- TiP-type AsHf: r²SCAN states at the Fermi level per eV per atom of its element (Hf 5d) 0.51, states at the Fermi level per eV per atom of its element (As 4s) 0.004, states at the Fermi level per eV per atom of its element (As 4p) 0.043
- rhombohedral AuGaS2 [#166]: LDA volume 19 Å³ per atom
- amorphous 52.4In2O3–29ZnO–8.9Ga2O3–9.7SiO2 (mol%): r2SCAN+rVV10 (remark: a learned potential made the glass) electronic dielectric constant 4.23, static dielectric constant 15.2
- cubic Al2BRh6 [#225]: r²SCAN interband ε2 (0.5 eV) 75, interband ε2 (0.75 eV) 52, interband ε2 (1 eV) 40, interband ε2 (1.25 eV) 26, interband ε2 (1.5 eV) 25, interband ε2 (2 eV) 34
- paraelectric hexagonal GaO3Y: r²SCAN nearest neighbours (Ga–O) 1.88 Å, nearest neighbours (Y–O) 2.27 Å
- monoclinic Pd2Pt6Rh [#12]: r²SCAN nearest neighbours (Pd–Pt) 2.74 Å, nearest neighbours (Rh–Pt) 2.75 Å, nearest neighbours (Pt–Pt) 2.76 Å
- monoclinic AuBr3Cs6H2 [#12]: r2SCAN+rVV10 electron density of states mass 0.58 m_e, effective density of conduction states at 300 K 1.1e+19 per cm³, distance to the next conduction band 0.22 eV, hole mass 21 m_e, hole density of states mass 17 m_e, effective density of valence states at 300 K 1.7e+21 per cm³
- CoRuAl2 [Fm-3m]: r²SCAN calculated band gap 0.0 eV
- MoAl5 [P321], (10-11) surface, ending in 4 Al (out of 7 Al) over 2 Al: r²SCAN work function 4.1 eV
- triclinic cobalt(II) hexafluoroarsenate (Co(AsF6)2) [#2]: r2SCAN+U+rVV10 bulk over shear modulus 1.51, longitudinal sound speed 3.62 km/s, transverse sound speed 2.15 km/s, mean sound speed 2.38 km/s, Debye temperature 311 K, minimum lattice thermal conductivity 0.85 W/(m K)
- PrNbO4 (110)/BaO2 (001) stack: r2SCAN+rVV10 work of separation 0.736 J/m², shortest distance across 2.36 Å, interface dipole -0.318 eV
- TiRuPd2Si5 [P3m1]: r2SCAN-L density of states within about 0.2 eV of the Fermi level 0.402 states/eV per atom
- hexagonal Rh3Si2Sm [#191]: r²SCAN shear modulus 109 GPa, Young's modulus 273 GPa, Poisson ratio 0.26, density 8.86 g/cm³, hydrostatic bulk modulus 187 GPa, universal anisotropy index 0.07
- monoclinic Ge2O5Sr (100) surface [#15], O-terminated, with O and SrGe2O beneath: r²SCAN filled surface states above valence top 0.24 eV, tensile surface stress averaged over directions 1.6 N/m
- monoclinic O8SrV3 [#12]: r2SCAN+U other spins edge below the valence band top 1.09 eV, other spins edge above the conduction band bottom 0.51 eV
- orthorhombic Ga2Sb2Zr5 [#64]: r²SCAN elastic constant (C11) 201 GPa, elastic constant (C12) 64.2 GPa, elastic constant (C13) 63.3 GPa, elastic constant (C22) 206 GPa, elastic constant (C23) 62.9 GPa, elastic constant (C33) 204 GPa
- orthorhombic BeHgS2 [#33], V_{Hg}: r2SCAN with HSE06 band edges (remark: further charges may be stable) transition level above valence band (+2/-1) 0.78 eV, transition level below conduction band (+2/-1) 1.80 eV, transition level above valence band (-1/-2) 0.79 eV, transition level below conduction band (-1/-2) 1.78 eV
- P-3m1 PdTe2(0001) on R-3m Bi2Te3(0001): r2SCAN+rVV10 shortest distance across 3.56 Å
- tetragonal GdIrRuSi2 [#119]: r²SCAN plasma frequency 4.35 eV, rms Fermi velocity 6.21 ×10⁵ m/s, resistivity times mean free path 16.8 ×10⁻¹⁶ Ω m², lowest plasma frequency 3.74 eV, highest plasma frequency 5.37 eV, resistivity times mean free path along best axis 11.2 ×10⁻¹⁶ Ω m²
- beta-tellurium trioxide, Ni_{Te}: r2SCAN with HSE06 band edges unpaired electrons (charge +3) 3, unpaired electrons (charge +1) 3, unpaired electrons (charge 0) 2, unpaired electrons (charge -1) 1, unpaired electrons (charge -2) 0.00
- monoclinic CrTe4Zr [#10]: r2SCAN+rVV10 electrons per atom (filled shells, Cr 3d) 4.9, band centre from the Fermi level (filled shells, Cr 3d) -1.92 eV, electrons per atom (filled shells, Zr 4d) 2.9, electrons per atom (filled shells, Te 5s) 1.8, band centre from the Fermi level (filled shells, Te 5s) -10.82 eV, electrons per atom (filled shells, Te 5p) 4.3
- tetragonal AlIn2Sc3 [#123]: r²SCAN states at the Fermi level 0.53 per eV per atom
- MnF2 (100)/rhombohedral Al2O3 (01-12) heterojunction: r2SCAN+rVV10 with HSE06 band edges valence offset (film less substrate) 1.82 eV, conduction offset (film less substrate) -1.56 eV
- tetragonal C2Ge2HfSi3 [#115]: PBEsol density of states within about 0.2 eV of the Fermi level 0.357 states/eV per atom